Simulation summary

crystal  space group  method  result
CsPaUO6  Imma  r2SCAN  mean electron effective mass 29.00 m_e
HfGaN2  P6_3/mmc  r2SCAN  formation energy -1.0 eV/atom